First-principles data

crystal & symmetry & case & functional & remark & formation energy [eV atom⁻¹] \\
\hline
LiNb6O12 & P-1 & - & r2SCAN meta-GGA & - & -2.7 \\
BaPd2O3 & Cmmm, orthorhombic & - & DFT (PBEsol) & - & -1.2 \\
Mn6GePo4 & I4/mmm & - & r2SCAN+rVV10 & - & -0.3 \\
RuNiGaAl & Pmmm, orthorhombic & - & r2SCAN meta-GGA & - & -0.6 \\
LiSn2As2 & R-3m, rhombohedral & - & r2SCAN meta-GGA & - & -0.3 \\
BaGa2H & P3m1, trigonal & - & DFT (PBEsol) & - & -0.4 \\
Fe3Ni & Pm-3n & - & r2SCAN meta-GGA & - & 0.0 \\
K2ZnSiTe4 & I-42m, tetragonal & - & r2SCAN meta-GGA & - & -0.7 \\
Mg2Ag3Al & Cmmm, orthorhombic & - & r2SCAN meta-GGA & - & -0.2 \\
Ta2W3 & R-3m & - & HSE06 hybrid DFT & doubtful: it includes the strain energy of another functional's geometry & -0.1 \\
KCd5Cl11 & C2/m, monoclinic & - & r2SCAN+rVV10 & - & -1.5 \\
Sr5Bi2O2 & P4/mmm & - & r2SCAN+rVV10 & - & -2.0 \\
Ta7Rh6 & R-3m, rhombohedral & - & MACE-MPA-0 (machine-learned potential) & - & -0.4 \\
Fe4Co2SiGe & P-4m2, tetragonal & 1 + 1 superlattice & r2SCAN meta-GGA & - & -0.2 \\
Sc2CoNiGa10 & P4/mmm, tetragonal & - & r2SCAN meta-GGA & - & -0.5 \\
SnW2Se6 & C2/m, monoclinic & - & DFT-LDA & - & -0.4 \\
In4Ga2PAs5 & Pm, monoclinic & - & DFT (PBEsol) & - & -0.2 \\
Ca3CuON2 & P4/mmm, tetragonal & - & r2SCAN meta-GGA & - & -1.4 \\
CaAlC & R-3m & - & r2SCAN+rVV10 & - & -0.2 \\
CuPt-ordered GaAs0.5P0.5 & - & - & r2SCAN meta-GGA & - & -0.5 \\
La2YRh4As3 & P-4m2, tetragonal & - & r2SCAN meta-GGA & - & -1.1 \\
SrPd2Ge & R-3m, rhombohedral & - & r2SCAN meta-GGA & - & -0.7 \\
Sr3Pd3In8 & C2/m & - & r2SCAN meta-GGA & - & -0.6 \\
ScCr2As2 & P4/nmm, tetragonal & - & r2SCAN+rVV10 & - & -0.7 \\